Computed values

- PtGaSi [F-43m]: PET-MAD-S 1.6 (machine-learned potential) unit cell volume (12 atoms) 199.1 Å³